First-principles data

barium copper silicide (Ba4Cu2Si21) [Ama2]
functional: DFT (r2SCAN)
energy above hull: 0.0 meV/atom
cohesive energy: 4.46 eV/atom
states at Fermi level: 0.17 per eV per atom
unenhanced Sommerfeld coefficient: 10.8 mJ/(mol K²)
density: 3.80 g/cm³

Sr2Ni4GeAs3 [P-4m2]
functional: DFT (r2SCAN)
energy above hull: 42 meV/atom
cohesive energy: 4.13 eV/atom
states at Fermi level: 0.58 per eV per atom
unenhanced Sommerfeld coefficient: 13.7 mJ/(mol K²)
density: 6.87 g/cm³

Ba-Pd compound BaPd5 [P6/mmm]
functional: DFT (r2SCAN)
energy above hull: 0.0 meV/atom
cohesive energy: 4.12 eV/atom
states at Fermi level: 0.91 per eV per atom
unenhanced Sommerfeld coefficient: 12.84 mJ/(mol K²)
density: 9.58 g/cm³
measured: density 9.66 g/cm³ (CaCu5 type, X-ray density, X-ray powder diffraction)

Y-Mg-Cu compound Y2Mg2Cu [Ibam]
functional: DFT (r2SCAN)
energy above hull: 78 meV/atom
cohesive energy: 3.20 eV/atom
states at Fermi level: 0.69 per eV per atom
unenhanced Sommerfeld coefficient: 8.10 mJ/(mol K²)
density: 3.98 g/cm³

Sr-Ca-Pd-Au compound SrCaPdAu [F-43m]
functional: DFT (r2SCAN)
energy above hull: 78 meV/atom
cohesive energy: 3.53 eV/atom
states at Fermi level: 0.54 per eV per atom
unenhanced Sommerfeld coefficient: 5.08 mJ/(mol K²)
density: 7.27 g/cm³
formation energy with spin-orbit coupling: -0.675 eV/atom

Sc4InC2As [P-6m2]
functional: DFT (r2SCAN)
energy above hull: 76 meV/atom
cohesive energy: 5.41 eV/atom
states at Fermi level: 0.33 per eV per atom
unenhanced Sommerfeld coefficient: 6.32 mJ/(mol K²)
density: 4.68 g/cm³

Ta-Co-Ni-Zn compound TaCoNiZn [F-43m]
functional: DFT (r2SCAN)
energy above hull: 11 meV/atom
cohesive energy: 4.94 eV/atom
states at Fermi level: 0.20 per eV per atom
unenhanced Sommerfeld coefficient: 1.92 mJ/(mol K²)
density: 11.68 g/cm³
formation energy with spin-orbit coupling: -0.237 eV/atom

V-Cr-Mn-Ir compound VCrMnIr [F-43m]
functional: DFT (r2SCAN)
energy above hull: 59 meV/atom
cohesive energy: 4.96 eV/atom
states at Fermi level: 0.60 per eV per atom
unenhanced Sommerfeld coefficient: 5.68 mJ/(mol K²)
density: 10.67 g/cm³
formation energy with spin-orbit coupling: -0.333 eV/atom

La-Mg-Co compound LaMg3Co [P21/m]
functional: DFT (r2SCAN)
energy above hull: 139 meV/atom
cohesive energy: 2.74 eV/atom
states at Fermi level: 0.49 per eV per atom
unenhanced Sommerfeld coefficient: 5.80 mJ/(mol K²)
density: 4.01 g/cm³

Li2CuAs [P63/mmc]
functional: DFT (r2SCAN)
energy above hull: 0.0 meV/atom
cohesive energy: 3.07 eV/atom
states at Fermi level: 0.08 per eV per atom
unenhanced Sommerfeld coefficient: 0.80 mJ/(mol K²)
density: 4.27 g/cm³

Y-Pd-Sn compound Y2PdSn [P21/m]
functional: DFT (r2SCAN)
energy above hull: 17 meV/atom
cohesive energy: 4.80 eV/atom
states at Fermi level: 0.24 per eV per atom
unenhanced Sommerfeld coefficient: 2.28 mJ/(mol K²)
density: 6.61 g/cm³
formation energy with spin-orbit coupling: -0.904 eV/atom

Ti-Ir-Al compound TiIrAl [P63/mmc]
functional: DFT (r2SCAN)
energy above hull: 106 meV/atom
cohesive energy: 5.99 eV/atom
states at Fermi level: 0.47 per eV per atom
unenhanced Sommerfeld coefficient: 3.33 mJ/(mol K²)
density: 9.96 g/cm³
formation energy with spin-orbit coupling: -0.853 eV/atom